WTeS/PtS₂ heterobilayer | r²SCAN+rVV10 with HSE06 band edges (remark: this method failed a lab check: barrier for holes) | VBM of the bottom layer relative to the top layer: -0.866 eV
MnCuGa [P63/mmc] | r²SCAN | volume-specific absorption cross-section σ_abs/V of a small sphere in H₂O (400–700 nm): 12 μm²/μm³ | volume-specific absorption cross-section σ_abs/V of a small sphere in H₂O (700–1350 nm): 5.4 μm²/μm³
YbCo5P3 [Pnma] | r²SCAN | ⟨V_Bader⟩(Yb): 12.9 Å3 | ⟨V_Bader⟩(Co): 10.4 Å3 | ⟨V_Bader⟩(P): 14.0 Å3
orthorhombic KNa₄Br₅ [Immm] | PET-OMat-S (machine-learned potential) | minimum optical phonon frequency ω_min at the Γ point (imaginary modes negative): 36.04 cm^-1
Th2Zn17-type Sm2Fe15Al2 [R-3m] | r²SCAN (remark: metallic, and in good metals electrons carry most of the heat) | ratio of bulk to shear moduli (K/G): 1.90 | speed of longitudinal sound waves: 5.28 km/s | transverse elastic wave velocity vt: 2.94 km/s | mean sound velocity vm: 3.27 km/s | TD: 402 K | minimum lattice contribution to the thermal conductivity: 1.1 W m⁻¹ K⁻¹
Fd-3m Ge(110) on P-4m2 InGaAs2(100) [zincblende (110)] | r²SCAN+rVV10 with HSE06 band edges (remark: not checked against measurements) | VBM of the film relative to the substrate: 0.38 eV | CBM of the film relative to the substrate: 0.49 eV
tetragonal NaAlSe₂ [I4/mcm] | r²SCAN | shear modulus G: 12.0 GPa | elastic modulus: 31.9 GPa | transverse contraction ratio: 0.33 | crystallographic density Dx: 3.73 g/cm^3 | bulk modulus of elasticity: 30.5 GPa | universal elastic anisotropy index: 14
trigonal Pt₂GaSe₃ [P-3m1] | r²SCAN+rVV10 | unscreened Drude plasma energy: 2.49 eV | minimum unscreened ħω_p over polarizations: 2.33 eV | energy of the lowest-lying plasmon: 20.66 eV | solar absorptance at zero transmittance: 46 % | T_vis of a 10 nm film: 22 % | width of the photon-energy range with hyperbolic dispersion: 0.00 eV